W(110)–ZrSi(210) (FeB structure) interface by r2SCAN+rVV10 → ideal work of separation (W_sep) 4.12 J/m^2, work of adhesion (capped at twice the metal surface energy) 4.12 J/m^2, Young–Dupré contact angle 87 deg, interfacial spacing d 1.90 Å
Fm-3m TiC(100) on P-3m1 ZrS2(0001) by r2SCAN+rVV10 (remark: this method failed a lab check: work of separation) → separation work 0.60 J/m^2
Ti-Ir-Pt compound TiIrPt2 in P4/mmm, tetragonal by DFT-r2SCAN → density of states at the Fermi level with spin-orbit coupling 0.60 per eV per atom, binding energy per atom relative to free atoms (SOC included) 6.18 eV/atom
Co7ZnB4 (cobalt zinc boride) in Amm2, orthorhombic by DFT-r2SCAN → bulk modulus B 250 GPa
Y3Mn2N6 in I4/mmm by DFT-r2SCAN → calculated band gap Eg 0.00 eV
Sc3Se2S in Immm, orthorhombic, under uniaxial strain of +2% in the [001] direction, other dimensions fixed by BLYP → D(E) averaged from about 0.2 eV below to about 0.2 eV above EF 0.574 states/eV per atom
AgAlO2 in P63/mmc, Ag vacancy, in equilibrium with the phases into which the crystal would decompose by r2SCAN with HSE06 band edges → E_form (EF at midgap) 0.86 eV
La2Pd3GeSi4 in P-4m2, tetragonal by DFT-r2SCAN → La 5d orbital occupancy per atom 2.3, centre of gravity of the occupied La 5d states with respect to the Fermi energy -2.80 eV, La 4f orbital occupancy per atom 0.2, centre of gravity of the occupied La 4f states with respect to the Fermi energy -2.05 eV, Pd 4d orbital occupancy per atom 9.2, centre of gravity of the occupied Pd 4d states with respect to the Fermi energy -4.13 eV